| Formula | Space group | Method | Result |
|---|---|---|---|
| TiMoS₂Se₂ | P3m1, No. 156 | PBE+D3(BJ) | unit cell volume (Z = 2) 228.1 Å³ |
| CuPdAs | P4/nmm | SOGGA11 | unit cell volume (6 atoms) 92.99 Å³; volume per atom 15.50 Å³ |
| Ga₄PAs₃ | P4̄3m, No. 215 | DFT (r2SCAN) | unit cell volume 176.6 Å³; number of formula units Z 1 |
| Hf3ZrTa4N4 | I4mm | DFT (r2SCAN) | unit cell volume 340.5 Å³; number of formula units Z 2 |
| InGaAl₃P₅ | Imm2, No. 44 | MACE-MPA-0+D3(BJ) (machine-learned potential) | unit cell volume 425.1 Å³; number of formula units Z 2 |
| ordered ZnS₀.₅Se₀.₅ | I4̄2d, No. 122 | BLYP | unit cell volume (16 atoms) 362.7 Å³ |
| BaIn | P6₃/mmc, No. 194 | r2SCAN+rVV10 | unit cell volume 378.4 Å³; number of atoms in the cell 8 |
| Ca3Ta2O8 | I41/a | DFT (r2SCAN) | unit cell volume (Z = 8) 1367 Å³; volume per atom 13.14 Å³ |